Calculations on ordered SnS₀.₅Se₁.₅ (space group P3m1) with PBE+D3(BJ) yield a cell volume V (6 atoms) of 148.1 Å³ and a volume per atom of 24.68 Å³.

With r2SCAN+U+rVV10, we obtain for Cu₂BiO₃ (space group P2₁/m) a cell volume V of 166.0 Å³ and a number of formula units Z of 2.

With DFT-r2SCAN, we obtain for Ga₂Mg₂Ca (space group I4/mmm) a cell volume V (Z = 2) of 225.1 Å³ and a volume per atom of 22.51 Å³.

Calculations on Bi₂Ir (space group C2/m) with rev-vdW-DF2 yield a cell volume V of 321.4 Å³, a number of atoms in the cell of 12 and a volume per atom of 26.79 Å³.

Calculations on Zr₄Hf₄Sc₃ (space group Immm) with PET-OMat-S (machine-learned potential) yield a cell volume V (22 atoms) of 509.0 Å³.

With DFT-r2SCAN, we obtain for Co₄ZrMg (space group F4̄3m) a cell volume V of 323.9 Å³, a number of formula units Z of 4 and a volume per atom of 13.49 Å³.

Calculations on TaNbO5 (space group Pm) with DFT-PBE yield a cell volume V (Z = 1) of 98.73 Å³.

With DFT-r2SCAN, we obtain for NbCu₂NdSr₂O₈ (space group I4/mcm) a cell volume V of 705.0 Å³, a number of atoms in the cell of 56 and a volume per atom of 12.59 Å³.

Calculations on CrB-type AlZr with PET-OMAD-S (machine-learned potential) yield a cell volume V of 153.5 Å³, a number of formula units Z of 4 and a volume per atom of 19.19 Å³.

Calculations on Ru₂Y₃ (space group P6₃/m) with DFT-r2SCAN yield a cell volume V (Z = 2) of 237.3 Å³ and a volume per atom of 23.73 Å³.

With DFT-r2SCAN, we obtain for VIn₂KN₄ (space group P3₁21) a cell volume V (Z = 3) of 358.1 Å³.

Calculations on SnPb₂STeSe (space group Cm) with DFT-PBEsol yield a cell volume V of 682.3 Å³ and a number of atoms in the cell of 24.

With HSE12, we obtain for CuPtCr₂ (space group P4/mmm) a cell volume V (Z = 1) of 58.49 Å³ and a volume per atom of 14.62 Å³.

With PW91, we obtain for cubic sodium niobate a cell volume V of 62.81 Å³ and a number of atoms in the cell of 5.

Calculations on Hf₂K₂O₅ (space group Pnna) with PET-MAD-S 1.6 (machine-learned potential) yield a cell volume V of 540.1 Å³, a number of formula units Z of 4 and a volume per atom of 15.00 Å³.

With DFT-PBEsol, we obtain for fcc niobium a cell volume V of 72.53 Å³, a number of atoms in the cell of 4 and a volume per atom of 18.13 Å³.

Calculations on BiPdRh (space group P4/nmm) with SevenNet-l3i5 (machine-learned potential) yield a cell volume V of 115.6 Å³ and a number of formula units Z of 2.

With MACE-MPA-0 (machine-learned potential), we obtain for PbHfO₃ (lead hafnate) (space group I4/m) a cell volume V of 706.7 Å³ and a number of atoms in the cell of 40.

Calculations on NbTaAg₂S₄ (space group P3m1) with r2SCAN+rVV10 yield a cell volume V of 143.3 Å³ and a number of atoms in the cell of 8.

With r2SCAN+D3(BJ), we obtain for ThCaBr₆ (space group Pmma) a cell volume V of 467.6 Å³, a number of atoms in the cell of 16 and a volume per atom of 29.23 Å³.

Calculations on GeSc₂Se₂Te₂ (space group I4̄m2) with PET-OMAD-S (machine-learned potential) yield a cell volume V (Z = 2) of 357.8 Å³ and a volume per atom of 25.56 Å³.

With DFT-PBEsol, we obtain for VO₂ (vanadium dioxide) (space group P1̄) a cell volume V (Z = 4) of 136.8 Å³ and a volume per atom of 11.40 Å³.

With r2SCAN+rVV10, we obtain for IrHg₇Cu₁₆Si₈Te₂₄S₈ (space group Cm) a cell volume V (Z = 2) of 3194 Å³.

With DFT (LDA), we obtain for Al₄SbBi₃ (space group P4̄3m) a cell volume V (Z = 1) of 242.7 Å³ and a volume per atom of 30.34 Å³.